compound & symmetry & theory & result \\
\hline
Ca4AlSn3 & Pmm2 & r2SCAN meta-GGA & ħω_p 2.32 eV; RMS Fermi velocity 4.98 ×10⁵ m/s; bulk resistivity × electron mean free path 48.3 ×10⁻¹⁶ Ω m²; minimum plasma frequency 0.92 eV; largest principal value of ω$_{p}$ 3.44 eV; best-axis ρλ 23.8 ×10⁻¹⁶ Ω m² \\
Al1 Ca3 O1 & Pm$\bar{3}$m & r2SCAN meta-GGA & ħω_p 3.60 eV; RMS Fermi velocity 4.58 ×10⁵ m/s; bulk resistivity × electron mean free path 19.4 ×10⁻¹⁶ Ω m²; current spin polarisation P -31 % \\
Ba2InReO6 & Fm-3m & r2SCAN meta-GGA & ħω_p 1.66 eV; RMS Fermi velocity 1.85 ×10⁵ m/s; bulk resistivity × electron mean free path 34.2 ×10⁻¹⁶ Ω m²; current spin polarisation P 100 % \\
LaPt2Sn & P63/mmc & r2SCAN meta-GGA & ħω_p 5.26 eV; RMS Fermi velocity 6.92 ×10⁵ m/s; bulk resistivity × electron mean free path 13.0 ×10⁻¹⁶ Ω m²; minimum plasma frequency 4.37 eV; largest principal value of ω$_{p}$ 5.64 eV; best-axis ρλ 11.6 ×10⁻¹⁶ Ω m² \\
Ce1 K3 Pa3 Se8 & R$\bar{3}$m & r2SCAN+rVV10 & ħω_p 0.97 eV; RMS Fermi velocity 1.58 ×10⁵ m/s; bulk resistivity × electron mean free path 85.8 ×10⁻¹⁶ Ω m²; minimum plasma frequency 0.76 eV; largest principal value of ω$_{p}$ 1.06 eV; best-axis ρλ 72.4 ×10⁻¹⁶ Ω m² \\
Cu6 Ge1 Pd12 & R$\bar{3}$ & r2SCAN meta-GGA & ħω_p 3.32 eV; RMS Fermi velocity 2.99 ×10⁵ m/s; bulk resistivity × electron mean free path 16.9 ×10⁻¹⁶ Ω m²; minimum plasma frequency 2.95 eV; largest principal value of ω$_{p}$ 3.95 eV; best-axis ρλ 12.4 ×10⁻¹⁶ Ω m² \\
Li1 Sn1 Tm1 & P6$_{3}$mc & r2SCAN meta-GGA & ħω_p 1.94 eV; RMS Fermi velocity 4.23 ×10⁵ m/s; bulk resistivity × electron mean free path 59.0 ×10⁻¹⁶ Ω m²; minimum plasma frequency 1.72 eV; largest principal value of ω$_{p}$ 2.04 eV; best-axis ρλ 55.8 ×10⁻¹⁶ Ω m² \\
Y4Ni3C5 & C2/m & r2SCAN meta-GGA & ħω_p 2.26 eV; RMS Fermi velocity 2.52 ×10⁵ m/s; bulk resistivity × electron mean free path 26.2 ×10⁻¹⁶ Ω m²; minimum plasma frequency 1.60 eV; largest principal value of ω$_{p}$ 2.84 eV; best-axis ρλ 18.6 ×10⁻¹⁶ Ω m² \\
Ca3 Rh6 Si5 & Pmmn & r2SCAN meta-GGA & ħω_p 3.02 eV; RMS Fermi velocity 4.31 ×10⁵ m/s; bulk resistivity × electron mean free path 24.6 ×10⁻¹⁶ Ω m²; minimum plasma frequency 1.66 eV; largest principal value of ω$_{p}$ 4.22 eV; best-axis ρλ 13.2 ×10⁻¹⁶ Ω m² \\
Fe1 Mo5 V6 & Immm & r2SCAN meta-GGA & ħω_p 5.83 eV; RMS Fermi velocity 5.46 ×10⁵ m/s; bulk resistivity × electron mean free path 8.51 ×10⁻¹⁶ Ω m²; minimum plasma frequency 5.38 eV; largest principal value of ω$_{p}$ 6.40 eV; best-axis ρλ 7.33 ×10⁻¹⁶ Ω m² \\
Al1 Ga8 & I4/mmm & r2SCAN meta-GGA & ħω_p 11.52 eV; RMS Fermi velocity 15.4 ×10⁵ m/s; bulk resistivity × electron mean free path 5.96 ×10⁻¹⁶ Ω m²; minimum plasma frequency 11.08 eV; largest principal value of ω$_{p}$ 12.35 eV; best-axis ρλ 5.25 ×10⁻¹⁶ Ω m² \\
C1 Pd2 V2 & R$\bar{3}$m & r2SCAN meta-GGA & ħω_p 4.75 eV; RMS Fermi velocity 3.22 ×10⁵ m/s; bulk resistivity × electron mean free path 8.15 ×10⁻¹⁶ Ω m²; minimum plasma frequency 2.86 eV; largest principal value of ω$_{p}$ 5.46 eV; best-axis ρλ 6.44 ×10⁻¹⁶ Ω m² \\
Ag5 Au5 Mg2 & C2/m & r2SCAN meta-GGA & ħω_p 6.86 eV; RMS Fermi velocity 10.9 ×10⁵ m/s; bulk resistivity × electron mean free path 11.9 ×10⁻¹⁶ Ω m²; minimum plasma frequency 6.48 eV; largest principal value of ω$_{p}$ 7.08 eV; best-axis ρλ 11.3 ×10⁻¹⁶ Ω m² \\
Au5 Ga3 Sr2 & Ibam & r2SCAN meta-GGA & ħω_p 3.79 eV; RMS Fermi velocity 5.67 ×10⁵ m/s; bulk resistivity × electron mean free path 21.0 ×10⁻¹⁶ Ω m²; minimum plasma frequency 3.55 eV; largest principal value of ω$_{p}$ 4.21 eV; best-axis ρλ 16.7 ×10⁻¹⁶ Ω m² \\
Ga5 Sn1 Zn2 & Immm & r2SCAN meta-GGA & ħω_p 7.89 eV; RMS Fermi velocity 11.2 ×10⁵ m/s; bulk resistivity × electron mean free path 9.38 ×10⁻¹⁶ Ω m²; minimum plasma frequency 7.44 eV; largest principal value of ω$_{p}$ 8.34 eV; best-axis ρλ 8.70 ×10⁻¹⁶ Ω m² \\
Ba5 Bi1 I5 & C2/m & r2SCAN+rVV10 & ħω_p 2.53 eV; RMS Fermi velocity 5.23 ×10⁵ m/s; bulk resistivity × electron mean free path 42.0 ×10⁻¹⁶ Ω m²; minimum plasma frequency 1.99 eV; largest principal value of ω$_{p}$ 3.00 eV; best-axis ρλ 30.7 ×10⁻¹⁶ Ω m² \\
Al2 Co3 Mo1 & P4/mmm & r2SCAN meta-GGA & ħω_p 4.04 eV; RMS Fermi velocity 4.71 ×10⁵ m/s; bulk resistivity × electron mean free path 15.3 ×10⁻¹⁶ Ω m²; minimum plasma frequency 3.12 eV; largest principal value of ω$_{p}$ 4.43 eV; best-axis ρλ 13.1 ×10⁻¹⁶ Ω m² \\
Ir1 O4 Rh1 & I4$_{1}$md & r2SCAN meta-GGA & ħω_p 3.24 eV; RMS Fermi velocity 2.80 ×10⁵ m/s; bulk resistivity × electron mean free path 14.0 ×10⁻¹⁶ Ω m²; minimum plasma frequency 2.93 eV; largest principal value of ω$_{p}$ 3.39 eV; best-axis ρλ 13.3 ×10⁻¹⁶ Ω m² \\
NiAs-type CrSb & - & r2SCAN meta-GGA & ħω_p 2.87 eV; RMS Fermi velocity 3.70 ×10⁵ m/s; bulk resistivity × electron mean free path 29.1 ×10⁻¹⁶ Ω m²; minimum plasma frequency 2.84 eV; largest principal value of ω$_{p}$ 2.93 eV; best-axis ρλ 24.2 ×10⁻¹⁶ Ω m² \\
La1 Ru1 Y3 & Cm & r2SCAN meta-GGA & ħω_p 1.70 eV; RMS Fermi velocity 1.96 ×10⁵ m/s; bulk resistivity × electron mean free path 37.3 ×10⁻¹⁶ Ω m²; minimum plasma frequency 1.39 eV; largest principal value of ω$_{p}$ 2.01 eV; best-axis ρλ 28.2 ×10⁻¹⁶ Ω m² \\
La3 Rh4 Si4 & I$\bar{4}$3m & r2SCAN meta-GGA & ħω_p 2.11 eV; RMS Fermi velocity 1.96 ×10⁵ m/s; bulk resistivity × electron mean free path 23.7 ×10⁻¹⁶ Ω m² \\
Cr2 Ga1 W1 & P4/mmm & r2SCAN meta-GGA & ħω_p 2.69 eV; RMS Fermi velocity 4.68 ×10⁵ m/s; bulk resistivity × electron mean free path 34.3 ×10⁻¹⁶ Ω m²; minimum plasma frequency 2.14 eV; largest principal value of ω$_{p}$ 2.93 eV; best-axis ρλ 29.2 ×10⁻¹⁶ Ω m² \\
CaLaAgSi3 & Fmmm & r2SCAN meta-GGA & ħω_p 2.72 eV; RMS Fermi velocity 3.58 ×10⁵ m/s; bulk resistivity × electron mean free path 25.8 ×10⁻¹⁶ Ω m²; minimum plasma frequency 2.09 eV; largest principal value of ω$_{p}$ 3.36 eV; best-axis ρλ 17.2 ×10⁻¹⁶ Ω m² \\
Co1 Ir1 La6 Rh2 & R3 & r2SCAN meta-GGA & ħω_p 2.46 eV; RMS Fermi velocity 3.75 ×10⁵ m/s; bulk resistivity × electron mean free path 32.4 ×10⁻¹⁶ Ω m²; minimum plasma frequency 2.34 eV; largest principal value of ω$_{p}$ 2.70 eV; best-axis ρλ 27.0 ×10⁻¹⁶ Ω m² \\